Simulation summary

We ran DFT (r2SCAN) on LiCaMgSbTe in P3m1, trigonal and found that its density is 3.85 g/cm^3, its energy relative to the most stable decomposition products is 18 meV atom⁻¹ and its cohesive energy is 3.21 eV atom⁻¹.
When amorphous Si48Y41La11 oxynitride with 17% N is calculated with a learned potential, the density is 4.238 g/cm^3, the number of atoms per unit volume is 73.588 atoms/nm³ and the average cation coordination number is 5.427.
When SrAg2GaSn in I4mm, tetragonal is calculated with DFT (r2SCAN), the density is 6.91 g/cm^3 and the bulk modulus of elasticity is 60.0 GPa.
We ran DFT (r2SCAN) on Co15B16Sb in Cm, monoclinic and found that its density is 7.68 g/cm^3, its energy relative to the most stable decomposition products is 191 meV atom⁻¹, its cohesive energy is 5.47 eV atom⁻¹ and its DOS at the Fermi level is 0.30 per eV per atom.
When Ba3MgO4 in P4/nmm, tetragonal is calculated with DFT (r2SCAN), the density is 5.70 g/cm^3, the energy relative to the most stable decomposition products is 18 meV atom⁻¹ and the cohesive energy is 5.19 eV atom⁻¹.
When Mn2VTe5 in C2/c, monoclinic is calculated with r2SCAN+rVV10, the density is 6.43 g/cm^3, the energy relative to the most stable decomposition products is 54 meV atom⁻¹, the cohesive energy is 3.49 eV atom⁻¹ and the DOS at the Fermi level is 0.29 per eV per atom.
We ran DFT (r2SCAN) on In6AlAs6P in R3m, rhombohedral and found that its density is 5.207 g/cm^3, its mean nearest-neighbour (NN) spacing is 2.579 Å, its lattice constant a is 4.255 Å, its lattice parameter c is 72.99 Å and its P-site bond length averaged over the 4 nearest neighbours is 2.532 Å.
When V9Mo in C2/m, monoclinic is calculated with DFT (r2SCAN), the density is 6.73 g/cm^3.
We ran DFT (r2SCAN) on Al4GeS7 in Pmn21, orthorhombic and found that its density is 2.34 g/cm^3, its energy relative to the most stable decomposition products is 56 meV atom⁻¹ and its cohesive energy is 4.27 eV atom⁻¹.
When ZrTiAs2Se2 in C2/m is calculated with DFT (r2SCAN), the density is 6.378 g/cm^3, the mean nearest-neighbour (NN) spacing is 2.606 Å, the lattice constant a is 6.279 Å, the b lattice parameter is 12.54 Å, the lattice parameter c is 6.305 Å and the lattice angle β of the conventional cell is 110.3 °.
We ran DFT (r2SCAN) on V24Si24SbAs22Te in Cm and found that its density is 6.06 g/cm^3, its energy relative to the most stable decomposition products is 37 meV atom⁻¹, its cohesive energy is 4.48 eV atom⁻¹ and its DOS at the Fermi level is 0.17 per eV per atom.
We ran r2SCAN+rVV10 on Si0.89Al0.11O0.669N0.851 glass (remark: a learned potential made the glass) and found that its density is 2.86 g/cm^3.
When RbFeF6 in R-3m, rhombohedral is calculated with hybrid DFT (HSE06), the density is 3.252 g/cm^3, the mean nearest-neighbour (NN) spacing is 1.905 Å, the lattice constant a is 7.703 Å, the lattice parameter c is 7.613 Å and the Rb-site bond length averaged over the 12 nearest neighbours is 3.086 Å.
When amorphous Ni50B28W22 is calculated with DFT (r2SCAN) (remark: a learned potential made the glass), the density is 11.6 g/cm^3.
When Mo2GaN in P63/mmc, hexagonal is calculated with DFT (r2SCAN), the density is 9.04 g/cm^3, the energy relative to the most stable decomposition products is 192 meV atom⁻¹, the cohesive energy is 4.93 eV atom⁻¹ and the DOS at the Fermi level is 0.82 per eV per atom.
When Sr23CaZr4O32 in Cmmm, orthorhombic is calculated with r2SCAN0, the density is 4.75 g/cm^3 and the energy relative to the most stable decomposition products is 23 meV atom⁻¹.
We ran DFT (r2SCAN) on hcp elemental ruthenium in P63/mmc, hexagonal and found that its density is 12.38 g/cm^3, its mean nearest-neighbour (NN) spacing is 2.644 Å, its lattice constant a is 2.709 Å, its lattice parameter c is 4.265 Å and its Ru-site bond length averaged over the 12 nearest neighbours is 2.677 Å. As measured, it has a density of 12.2 g/cm³ (hexagonal close packed) and a = 2.71 Å (hcp).
We ran DFT (r2SCAN) on Zr2CrPt in P4/mmm, tetragonal and found that its density is 10 g/cm^3.
We ran r2SCAN+rVV10 on (ZrO2)0.62(HfO2)0.174(Y2O3)0.087(TiO2)0.12 glass (remark: a learned potential made the glass) and found that its density is 6.028 g/cm^3, its Young modulus is 137.052 GPa, its average cation coordination number is 6.575, its average bond distance is 2.152 Å and its ΔEf is -3.687 eV atom⁻¹.
We ran r2SCAN+rVV10 on amorphous Ti81Nb19 oxide (remark: a learned potential made the glass) and found that its density is 4.095 g/cm^3, its Young modulus is 119.119 GPa, its average cation coordination number is 5.712, its average bond distance is 1.956 Å and its ΔEf is -3.192 eV atom⁻¹.
We ran r2SCAN+rVV10 on Si0.77Y0.23O0.809N0.717 glass (remark: a learned potential made the glass) and found that its density is 3.42 g/cm^3.
We ran DFT (r2SCAN) on Mg3CdZn2Se6 in P3m1, trigonal and found that its density is 4.285 g/cm^3, its mean nearest-neighbour (NN) spacing is 2.520 Å, its lattice constant a is 4.156 Å, its lattice parameter c is 20.46 Å and its Se-site bond length averaged over the 4 nearest neighbours is 2.550 Å.
When Ti4SiN2 in Cmcm, orthorhombic is calculated with DFT (r2SCAN), the density is 4.86 g/cm^3, the energy relative to the most stable decomposition products is 49 meV atom⁻¹, the cohesive energy is 6.14 eV atom⁻¹ and the DOS at the Fermi level is 0.51 per eV per atom.
We ran DFT (r2SCAN) on InGa15N16 in I-43m, cubic and found that its density is 6.19 g/cm^3, its energy relative to the most stable decomposition products is 19 meV atom⁻¹ and its cohesive energy is 4.40 eV atom⁻¹.